Calculated properties

formula & space group & method & volume of the unit cell [Å³] & number of formula units Z \\
\hline
HfAg2 intermetallic & P6/mmm & PET-OMat-S (machine-learned potential) & 56.25 & 1 \\